crystal  space group  case  functional  remark  result
monoclinic PdAu2Bi6  P2_1/c, No. 14  -  r2SCAN+rVV10  -  ωp 3.81 eV; vF,rms 5.60 ×10⁵ m/s; ρ0λ product 20.3 ×10⁻¹⁶ Ω m²; ωp,min 3.55 eV; max. plasma freq. 4.15 eV; ρλ product along the best axis 17.3 ×10⁻¹⁶ Ω m²
tetragonal In2GeTe  I-42d, No. 122  electrons as charge carriers  HSE06 + SOC  -  Seebeck coefficient at 300 K and a carrier concentration of 1e+18 cm⁻³ -99 μV K⁻¹; Seebeck coefficient at 300 K and a carrier concentration of 1e+19 cm⁻³ -34 μV K⁻¹
C4H4N8  P21/c  -  r2SCAN+rVV10  -  electron effective mass for density of states calculations 2.8 m0; Nc at 300 K 1.2e+20 cm^-3; ΔE to next CB 0.17 eV; effective mass of holes 3.8 m0; valence band DOS mass 6.9 m0; NV (300 K) 4.6e+20 cm^-3
Cd0.1Mg0.9CN2  R-3m, No. 166  substitutionally disordered alloy  r²SCAN  -  mean separation between nearest-neighbor cadmium and nitrogen atoms 2.35 angstrom; mean separation between nearest-neighbor magnesium and nitrogen atoms 2.20 angstrom
Ca2Rh2In3  C2/m  -  r²SCAN  -  bare Drude plasma energy 3.65 eV; smallest eigenvalue of the unscreened plasma frequency tensor 2.82 eV; ħω of the lowest plasmon 11.95 eV; plasmonic quality factor −ε1/ε2 at 633 nm 0.12; solar absorptance αs (opaque) 42 %; visible light transmittance of a 10 nm film 32 %
arsenopyrite-type iridium pernitride  -  positive charge carriers (holes)  r2SCAN + SOC  The undoped crystal's own electrons and holes change the coefficient by 10 μV/K or more up to 10¹⁹ per cm³ at 600 K and up to 10²⁰ at 900 K, and the second set's often at heavier doping and lower temperature too. Those values hang on the gap, and on giving electrons and holes the same relaxation time. r2SCAN usually makes a gap too narrow. HSE06 gives these bands a gap of 1.10 eV  Seebeck coefficient at 900 K and a carrier concentration of 1e+18 cm⁻³ 202 μV K⁻¹; Seebeck coefficient at 900 K and a carrier concentration of 1e+19 cm⁻³ 246 μV K⁻¹; Seebeck coefficient at 900 K and a carrier concentration of 1e+20 cm⁻³ 309 μV K⁻¹; Seebeck coefficient at 900 K and a carrier concentration of 1e+21 cm⁻³ 158 μV K⁻¹
tetragonal MnFeGa2  P4/mmm, No. 123  -  r²SCAN  -  enthalpy of formation -0.16 eV per atom
Hf2PdSb3  P-4m2  -  PBEsol + SOC  -  electron–phonon coupling constant λ 0.53; proportion of the total e-ph coupling strength λ carried by the three lowest-lying branches 28 %; Tc 1.1 K; Tc (anisotropic) 1.2 K; Tc (McMillan) 1.3 K; critical temperature Tc estimated with the Allen–Dynes equation 1.3 K